formula  space group  theory  shear modulus μ [GPa]  E-modulus [GPa]
ilmenite-type ZnTiO3  R-3  r2SCAN  63  170